Simulation summary

Ta2NbRu (space group P4/mmm), -1.5% biaxial strain in the (100) plane
functional: LDA
volume: 15.8 Å³/atom

BaCaAg$_2$Zn$_2$ (space group P-3m1, #164)
functional: r2SCAN
volume: 25.5 Å³/atom

Hf$_6$C$_3$N$_2$O (space group C2/m, #12)
functional: r2SCAN
volume: 12.1 Å³/atom

Ni2Al (space group Cmc21)
functional: HSE06
volume: 11.7 Å³/atom

BaAu$_3$Si$_2$ (space group C2/m, #12)
functional: r2SCAN
volume: 22.5 Å³/atom

Li$_2$BaGeS$_4$ (space group I-42m, #121)
functional: r2SCAN
volume: 22.6 Å³/atom

SnPb$_3$F$_4$Br$_4$ (space group Cm, #8), +1.6% [010] uniaxial strain
functional: r²SCAN+rVV10
remark: doubtful: the cells may differ in a second way, such as a distortion that only some of them made, so their differences needn't come from the stated change
volume: 26.5 Å³/atom

KLiZnSbP (space group P4/nmm, #129)
functional: rev-vdW-DF2
volume: 21.8 Å³/atom

Al₃As₅GaIn (space group #160)
functional: r²SCAN+rVV10
volume: 23.7 Å³/atom

CsMgAuSe2 (space group Cmme)
functional: AM05
volume: 30.0 Å³/atom

Ti$_2$MoSi (space group P4/mmm, #123)
functional: r2SCAN
volume: 15.0 Å³/atom

La$_2$Pd$_4$SnSb$_3$ (space group P-4m2, #115)
functional: r2SCAN
volume: 22.8 Å³/atom

MgRhCuSn (space group F-43m, #216)
functional: PBEsol
volume: 15.5 Å³/atom

TaMnCo2 (space group Fm-3m)
functional: r2SCAN
volume: 13.1 Å³/atom

Rb$_6$OTe$_2$ (space group P-3m1, #164)
functional: r²SCAN+D3(BJ)-ATM
volume: 36.4 Å³/atom

Ge$_3$SiC$_4$ (space group P-6m2, #187), +1% [11-20] uniaxial strain
functional: r²SCAN+rVV10
volume: 15.2 Å³/atom